Computed values

AlGaIn2Se6 (space group R3) | GGA-PBE | volume of the unit cell (hexagonal axes, 30 atoms): 722.5 Å³